Computed values

compound, space group, method, remark, "E_onset (direct absorption, α = 1/μm) [eV]", calculated absorption onset energy minus bandgap [eV], "E_onset (direct absorption, α = 10/μm) [eV]", absorption coefficient at 589 nm from direct transitions [per μm], ideal solar conversion efficiency of a 0.5 micron thick PV cell without phonon-assisted absorption [%]
Cs2BaSnO4, I-4, r2SCAN+rVV10 shifted to the HSE06 gap, -, 4.67, 0.45, 5.23, 0.00, 0.0
α-V2Pb3O8, C2, r2SCAN shifted to the HSE06 gap, -, 4.11, 0.03, 4.37, 0.00, 0.0
AgSrSBr, R-3m, r2SCAN+rVV10 shifted to the HSE06 gap, -, 2.79, 0.04, 4.11, 0.00, 7.1
SnLuSbO6, P312, r2SCAN shifted to the HSE06 gap, -, 4.88, 0.14, 5.81, 0.00, 0.0
GdCeH2Br4, P-6m2, r2SCAN+rVV10 shifted to the HSE06 gap, -, 3.87, 0.00, 6.73, 0.00, 0.1
Pb2CaCs3Cl9, P-3m1, r2SCAN shifted to the HSE06 gap + SOC, -, 3.25, 0.02, 4.00, 0.00, 2.5
SmV2O6(IO3), Pbcm, r2SCAN shifted to the HSE06 gap, 4f levels left out, 3.94, 0.08, 4.38, 0.00, 0.1
AuCdRbSe2, Cmme, r2SCAN+rVV10 shifted to the HSE06 gap, -, 3.08, 0.52, 3.44, 0.00, 3.5
ZrFeBr6, C2/c, r2SCAN+U+rVV10 shifted to the HSE06 gap, -, 3.12, 0.05, 3.50, 0.00, 3.1
cotunnite (PbCl2), -, r2SCAN+rVV10 shifted to the HSE06 gap, -, 4.22, 0.25, 4.68, 0.00, 0.0
Li2NiCoP2O8, P21/m, r2SCAN+U shifted to the HSE06 gap, -, 5.17, 0.56, 5.52, 0.00, 0.0
EuAl3B4O12, C2, r2SCAN shifted to the HSE06 gap, -, 2.98, 0.05, 3.00, 0.00, 4.8
Ca2FeNb2O8, C2/c, r2SCAN+U shifted to the HSE06 gap, -, 2.93, 0.09, 4.76, 0.00, 4.6
HoSeO3F, P21/c, r2SCAN shifted to the HSE06 gap, 4f levels left out, 6.02, 0.16, 6.09, 0.00, 0.0
TiBi2CaO6, R3, r2SCAN shifted to the HSE06 gap + SOC, -, 3.58, 0.00, 3.62, 0.00, 1.0
MnRaF6, R-3m, r2SCAN+U shifted to the HSE06 gap, -, 5.65, 0.29, 6.29, 0.00, 0.0
NaSbTeO6, P-31c, r2SCAN shifted to the HSE06 gap, -, 4.89, 0.48, 5.50, 0.00, 0.0
Na3NdEr2Se6, C2/m, r2SCAN+rVV10 shifted to the HSE06 gap, 4f levels left out, 3.49, 0.89, 3.61, 0.00, 1.2
TlYSi2O6, C2/c, r2SCAN shifted to the HSE06 gap, -, 5.50, 0.08, 5.55, 0.00, 0.0
Cu2GdNdO2S2, P4mm, r2SCAN shifted to the HSE06 gap, 4f levels left out, 2.86, 0.06, 3.49, 0.00, 6.0
C7H11NO5, P-1, r2SCAN+rVV10 shifted to the HSE06 gap, -, 3.84, 0.06, 4.19, 0.00, 0.2
C7H12Ag3N3O6S, P-1, r2SCAN+rVV10 shifted to the HSE06 gap, -, 4.00, 0.17, 4.31, 0.00, 0.0
GaBiO3, Pnma, r2SCAN shifted to the HSE06 gap, -, 4.32, 0.32, 4.38, 0.00, 0.0
DyNa3Br6, R3, r2SCAN+rVV10 shifted to the HSE06 gap, 4f levels left out, 5.88, 0.13, 5.93, 0.00, 0.0